DFT results

Calculations on HfIrPt (No. 63) with DFT (r2SCAN) yield a plasma frequency of 4.78 eV, an rms electron group velocity at E$_F$ of 5.95 ×10⁵ m/s, a ρ$_{0λ}$ product of 13.3 ×10⁻¹⁶ Ω m², a smallest intraband plasma frequency of 4.54 eV, a max. plasma freq. of 5.17 eV and a resistivity–mean free path product along the best axis of 12.0 ×10⁻¹⁶ Ω m².
With r2SCAN with HSE06 band edges, we obtain for oxygen at the nitrogen position (O$_{\mathrm{N}}$) in Zn$_2$GeSiN$_4$ (No. 82) (remark: further charges may be stable) a no. of unpaired electrons for defect charge +1 of 0.00 and a no. of unpaired electrons for defect charge 0 of 1.